compound & symmetry & case & theory & remark & result & experimental value \\
\hline
ZrNb2N4 & Pbcn & no spin & DFT-r2SCAN & - & formation enthalpy -1.3 eV/atom & - \\
orthorhombic Cd$_{4}$Te$_{3}$S & Pmn2$_{1}$ & In substitutional on Cd, position 2a, x/a = 0, y/b = 0.83, z/c = 0.46 & r²SCAN+rVV10 with HSE06 band edges & - & donor level (+/0) above E$_{v}$ 1.62 eV; donor level (+/0) below E$_{c}$ 0.02 eV & - \\
tetragonal V$_{2}$RhPt & P4/mmm & - & DFT-r2SCAN & - & density of states at the Fermi level 0.76 per eV per atom & - \\
cubic Fr$_{2}$NaPuCl$_{6}$ & Fm$\bar{3}$m & - & DFT-HSE06 & - & theoretical energy gap 3.8 eV & - \\
Ta2NbRu & P4/mmm & -0.75% biaxial strain in the (100) plane & DFT-r2SCAN & - & volume per atom 17 A^3/atom & - \\
RbEu3F10 & Fm-3m & - & DFT-r2SCAN & - & elastic stiffness constant C$_{11}$ 136 GPa; elastic stiffness constant C$_{12}$ 62.9 GPa; elastic stiffness constant C$_{44}$ 43.2 GPa & - \\
C12H12NO2P & P21 & - & r²SCAN+rVV10 & - & G 6.4 GPa; elastic modulus (E) 16.3 GPa; Poisson's ratio 0.27; mass density 1.43 g/cm^3; modulus of hydrostatic compression 11.5 GPa; A$_{U}$ 4.3 & - \\
monoclinic La$_{2}$Ti$_{2}$SiO$_{9}$ & C2/m & holes & r²SCAN + spin-orbit coupling & - & thermopower at 900 K for a doping level of 1e+18 cm⁻³ 824 μV/K; thermopower at 900 K for a doping level of 1e+19 cm⁻³ 626 μV/K; thermopower at 900 K for a doping level of 1e+20 cm⁻³ 428 μV/K; thermopower at 900 K for a doping level of 1e+21 cm⁻³ 233 μV/K & - \\
C12H10BiCl3N2 & P-1 & - & r²SCAN+rVV10 & - & electron density-of-states effective mass 3.6 m_e; CB effective density of states at 300 K 1.7e+20 cm⁻³; energy separation to the next conduction band 0.15 eV; effective mass of holes 5.9 m_e; density of states effective mass of holes 5.4 m_e; effective valence band density of states (300 K) 3.1e+20 cm⁻³ & - \\
orthorhombic N$_{2}$O$_{3}$ & P2$_{1}$2$_{1}$2$_{1}$ & - & r²SCAN+rVV10 and r²SCAN & - & wavenumber of the most intense infrared band 1944 cm-1; intensity of the strongest infrared line 548 km/mol; total integrated IR intensity 2288 km/mol; highest LO frequency of the IR-active modes 1979 cm-1 & - \\
orthorhombic Al$_{6}$AsSb$_{5}$ & Pmm2 & - & DFT-PBEsol & - & lowest ω$_{opt}$(Γ) (< 0 if imaginary) 47.98 cm-1 & - \\
monoclinic Bi$_{4}$Se$_{4}$I$_{3}$Cl & Cm & - & r²SCAN+D4 & - & volume per atom 34 A^3/atom & - \\
Na3AlF7 & P-1 & - & DFT-r2SCAN & - & Al–F nearest-neighbor distance 1.80 Å; NN F–F separation 2.09 Å; Na–F nearest-neighbor distance 2.24 Å & - \\
cubic LuAgZn$_{2}$ & Fm$\bar{3}$m & - & DFT-HSE06 & doubtful: it includes the strain energy of another functional's geometry & formation enthalpy -0.2 eV/atom & - \\
rhombohedral KBSe$_{2}$ & R$\bar{3}$c & - & r²SCAN+rVV10 & - & distance to the convex hull 1 meV per atom; atomization energy per atom 3.91 eV/atom; mass density 3.15 g/cm^3 & - \\
monoclinic ZrTiBr$_{4}$ & Cm & - & r²SCAN+U+rVV10 & - & energy of exfoliation 14.8 meV/Å^2; per-atom exfoliation energy 55 meV per atom; ionisation energy of the monolayer 4.38 eV; χ (monolayer) 3.53 eV & - \\
monoclinic WO$_{3}$ & P2$_{1}$/c & - & DFT-r2SCAN & - & theoretical energy gap 2.0 eV & band gap = 2.71 eV (monoclinic I (γ), quasi-cubic-like crystals, nearly equal {002}, {200}, {020} facets) \\
orthorhombic YbB$_{4}$O$_{7}$ & Pmn2$_{1}$ & - & DFT-r2SCAN & - & distance to the convex hull 0.0 meV per atom; atomization energy per atom 6.65 eV/atom; mass density 5.60 g/cm^3; formation enthalpy with spin-orbit coupling -2.744 eV/atom & - \\
monoclinic CsHgScI$_{6}$ & C2 & - & r²SCAN+rVV10 & - & formation enthalpy -1.1 eV/atom & - \\
orthorhombic Sr$_{2}$SnSeS$_{3}$ & Ama2 & - & DFT-r2SCAN & - & powder SHG coefficient 11.6 pm/V; largest second-harmonic generation d coefficient for all-parallel polarisations 19.0 pm/V; Miller's delta 0.182 pm/V & - \\
Cu2CrSiS4 & I-42m & - & r²SCAN + spin-orbit coupling & - & m$_{orb}$(Cr) for M ∥ c -0.039 μ_B & - \\
tetragonal Ru$_{3}$AlGe$_{2}$ & P4/mmm & - & DFT-r2SCAN & - & ε″ (interband, 0.5 eV) 22; ε″ (interband, 0.75 eV) 7.2; ε″ (interband, 1 eV) 3.5; ε″ (interband, 1.25 eV) 2.6; ε″ (interband, 1.5 eV) 3.7; ε″ (interband, 2 eV) 10 & - \\
orthorhombic NiPt(NH$_{3}$)$_{4}$(C$_{2}$O$_{4}$)$_{2}$·4H$_{2}$O & I222 & - & r²SCAN+U+rVV10 & - & zz component of the N electric-field-gradient tensor in its principal axis system -2.25 ×10²¹ V/m²; N-site field-gradient asymmetry parameter 0.23; N quadrupolar coupling magnitude 1.11 MHz; highest ν$_{NQR}$(N) 0.896 MHz; zz component of the Ni electric-field-gradient tensor in its principal axis system -1.59 ×10²¹ V/m²; Ni-site field-gradient asymmetry parameter 0.35 & - \\
hexagonal HfCuGa & P6$_{3}$mc & - & DFT-r2SCAN & - & Hf 5d PDOS at E$_{F}$ (states/eV/Hf atom) 0.36; Cu 3d PDOS at E$_{F}$ (states/eV/Cu atom) 0.075; Ga 4s PDOS at E$_{F}$ (states/eV/Ga atom) 0.002; Ga 4p PDOS at E$_{F}$ (states/eV/Ga atom) 0.11 & - \\